Computed values

compound & symmetry & functional & result & observed \\
\hline
RaNb$_{7}$O$_{9}$ (radium niobium oxide) & No. 123 & the Boltzmann equation for a metal (on r²SCAN's electron-phonon coupling, with PBEsol's spin-orbit correction) & electronic mean free path ℓ at T = 300 K from r²SCAN, with any spin–orbit coupling correction included 9.1 nm; resistivity due to electron-phonon scattering at 300 K 36.55 uOhm cm; 300 K resistivity of 8-nm-wide square nanowires from r2SCAN, corrected for spin-orbit interaction where applicable 48.2 uOhm cm; electron transport relaxation time τ$_{tr}$ at 300 K (Drude model, r2SCAN, incl. any SOC correction) 16.2 fs; ratio of worst-direction to best-direction resistivity in r2SCAN, after any SOC correction 4.59; lowest principal value of ρ$_{e}$-ph at 300 K from r2SCAN with any correction for spin-orbit interaction 27.02 uOhm cm & - \\
Y$_{3}$C$_{2}$ (yttrium carbide) & No. 164 & phonons alone in r²SCAN, at 300 K & electronic mean free path ℓ at T = 300 K from r²SCAN, with any spin–orbit coupling correction included 9.7 nm; ρ$_{ph}$(300 K) from r2SCAN with any SOC correction 42.19 uOhm cm & - \\
La$_{5}$BiTe$_{4}$ (lanthanum bismuth telluride) & No. 139 & the Boltzmann equation for a metal (on r²SCAN's electron-phonon coupling, with PBEsol's spin-orbit correction) & electronic mean free path ℓ at T = 300 K from r²SCAN, with any spin–orbit coupling correction included 5.9 nm; resistivity due to electron-phonon scattering at 300 K 32.39 uOhm cm; 300 K resistivity of 8-nm-wide square nanowires from r2SCAN, corrected for spin-orbit interaction where applicable 48.0 uOhm cm; electron transport relaxation time τ$_{tr}$ at 300 K (Drude model, r2SCAN, incl. any SOC correction) 8.9 fs; ratio of worst-direction to best-direction resistivity in r2SCAN, after any SOC correction 1.19; lowest principal value of ρ$_{e}$-ph at 300 K from r2SCAN with any correction for spin-orbit interaction 30.69 uOhm cm & - \\
Cu & Fm-3m & phonons alone in r²SCAN, at 300 K & electronic mean free path ℓ at T = 300 K from r²SCAN, with any spin–orbit coupling correction included 40.1 nm; resistivity due to electron-phonon scattering at 300 K 1.69 uOhm cm & resistivity 1.7 μΩ cm (fcc, 298 K) \\
Sc$_{2}$InO (scandium indium oxide) & No. 63 & phonons alone in r²SCAN, at 300 K & electronic mean free path ℓ at T = 300 K from r²SCAN, with any spin–orbit coupling correction included 6.0 nm; resistivity due to electron-phonon scattering at 300 K 45.99 uOhm cm & - \\
AsGeNi$_{5}$ & No. 123 & phonons alone in r²SCAN, at 300 K & electronic mean free path ℓ at T = 300 K from r²SCAN, with any spin–orbit coupling correction included 6.3 nm; ρ$_{ph}$(300 K) from r2SCAN with any SOC correction 24.45 uOhm cm & - \\
Sc$_{2}$TiRe$_{3}$ intermetallic & No. 166 & the Boltzmann equation for a metal (on r²SCAN's electron-phonon coupling, with PBEsol's spin-orbit correction) & electronic mean free path ℓ at T = 300 K from r²SCAN, with any spin–orbit coupling correction included 5.1 nm; ρ$_{ph}$(300 K) from r2SCAN with any SOC correction 24.86 uOhm cm; 300 K resistivity of 8-nm-wide square nanowires from r2SCAN, corrected for spin-orbit interaction where applicable 30.6 uOhm cm; electron transport relaxation time τ$_{tr}$ at 300 K (Drude model, r2SCAN, incl. any SOC correction) 12.0 fs; electrical resistivity anisotropy ratio (max/min) 2.24; ρ$_{ph}$(300 K) along the most conductive axis 20.28 uOhm cm & - \\